DFT results

Ba₃Bi₂O₈ (space group R3̄m, No. 166) by AFQMC on cohesion (with the RPA's size correction) => E_coh (AFQMC) 4.449 eV/atom, relative correlation contribution to the cohesive energy 52 %
LiBeAs (space group P4/nmm) by AFQMC on cohesion (with the RPA's size correction) => E_coh (AFQMC) 3.29 eV/atom, relative correlation contribution to the cohesive energy 39 %